Simulation summary

At the r²SCAN level, NaAgHfF6 (P-31c) shows a ⟨q_Bader⟩(Na) of 0.91 e, a ⟨q_Bader⟩(Ag) of 0.84 e, a ⟨q_Bader⟩(Hf) of 2.89 e and a ⟨q_Bader⟩(F) of -0.77 e. According to r2SCAN+rVV10, Pt (111) deposited on TiO2 (101) (anatase type) (remark: this method failed a lab check: a work of adhesion's change between two substrates) has a work of separation of 0.80 J/m^2, a work of adhesion (capped at twice the metal surface energy) of 0.80 J/m^2 and a Young–Dupré contact angle of 128 deg. At the GGA-PBEsol level, AgInSn (C2/m, #12) shows an enthalpy of formation of 0.04 eV per atom. According to r2SCAN+U, TlCeMgCl6 (P-31c, #163) has a magnetic polarization J of 0.041 T. At the r2SCAN with HSE06 band edges level, S vacancy in CuHg2GaS4 (I-4) (remark: further charges may be stable) shows a (+2/0) level relative to the valence band maximum of 0.37 eV and a (+2/0) level's depth below the conduction band minimum of 0.61 eV. According to r2SCAN+rVV10 shifted to the HSE06 gap, MnSb2Te4 (manganese antimony telluride) (C2/m, #12) has a principal index of refraction at λ = 589 nm with vibration direction 41° from c of 4.60, a refractive index n along [010] at λ = 589 nm of 5.57 and a real part of the refractive index at 589 nm with the electric field 15° off the a axis of 5.73. At the r²SCAN level, ordered Ge0.75Si0.25 (P-4m2, #115) shows a theoretical smallest direct gap of 0.87 eV. At the r²SCAN level, EuMg3Ge3 (Cmcm, #63) shows an EFG tensor eigenvalue Vzz for Eu of -1.17 ×10²¹ V/m², an EFG asymmetry parameter η at the Eu site of 0.66, a magnitude of CQ(Eu) of 25.7 MHz and a Eu NQR frequency ν_NQR (highest line) of 7.18 MHz. At the HSE level, In2Sc3GaN6 (Pm, #6) shows an enthalpy of formation of -0.96 eV per atom. At the r²SCAN level, TiSn2 (I4/mcm, #140) shows an EFG tensor eigenvalue Vzz for Ti of -4.90 ×10²¹ V/m², an EFG asymmetry parameter η at the Ti site of 0.00, a magnitude of CQ(Ti) of 29.2 MHz, a Ti NQR frequency ν_NQR (highest line) of 6.27 MHz, an EFG tensor eigenvalue Vzz for Sn of 30.1 ×10²¹ V/m² and an EFG asymmetry parameter η at the Sn site of 0.96. According to r²SCAN, the (110) facet of ordered Ta0.25Nb0.75 (Fm-3m, #225) has an adsorption energy E_ads of O at the r2SCAN level of -2.652 eV. According to r²SCAN, AlCrO2 (R-3m) has a modulus of rigidity of 100 GPa and a Young's modulus E of 253 GPa.